crystal; symmetry; expt.; theory; result
CoPd; R-3m, #166; Pd0.5Co0.5 (alloy): band gap 0 eV (metallic, no gap); r²SCAN; calculated Eg 0.00 eV
BaCu2In3; P6/mmm, #191; -; r²SCAN; "unscreened plasma energy of the conduction electrons 5.48 eV; lowest principal unscreened plasma frequency 5.30 eV; energy of the lowest-lying plasmon 11.02 eV; −ε1/ε2 at 633 nm 0.76; solar absorptance αs (opaque) 32 %; visible light transmittance of a 10 nm film 29 %"
MgTiSiO5; Cc, #9; -; r²SCAN; "shortest Si–O bond length 1.62 angstrom; shortest Ti–O bond length 1.84 angstrom; shortest Mg–O bond length 2.00 angstrom"
Pt2RhAuZn2; I4/mmm, #139; -; SOGGA; "density of states within about 0.4 eV of the Fermi energy 0.705 states/eV per atom; energy relative to the composition-weighted average of Pt3AuZn2 and Rh3AuZn2 in their P4/mmm forms 0.223 meV/atom"